{"compound": "Mg3NF3(100) (Pm-3m)/As2Te3(100) (C2/m) junction", "method": "r2SCAN+rVV10 with HSE06 band edges", "ΔE_v (Mg3NF3 relative to As2Te3) [eV]": -0.82, "ΔE_c (Mg3NF3 relative to As2Te3) [eV]": 3.99}
{"compound": "BaF2(110) (Fm-3m)/AgAlSe2(101) (I-42d) junction", "method": "r2SCAN+rVV10 with HSE06 band edges", "ΔE_v (BaF2 relative to AgAlSe2) [eV]": -3.73, "ΔE_c (BaF2 relative to AgAlSe2) [eV]": 2.80}
{"compound": "PbTiO3(100) (P4mm)/Ge(110) (Fd-3m) junction, coincidence cell 3", "method": "r2SCAN+rVV10 with HSE06 band edges", "ΔE_v (PbTiO3 relative to Ge) [eV]": -2.22, "ΔE_c (PbTiO3 relative to Ge) [eV]": -0.0382}
{"compound": "Pm-3m Ca3BiN(100) on I4/mmm Sr4P2O(001)", "method": "r2SCAN+rVV10 with HSE06 band edges", "ΔE_v (Ca3BiN relative to Sr4P2O) [eV]": 1.95, "ΔE_c (Ca3BiN relative to Sr4P2O) [eV]": 0.754}